Calculated properties

Task: estimate the vdW-DF3-opt2 result for Ta2Tl2CS2 in R-3m.
Answer: calculated bandgap energy 0.00 eV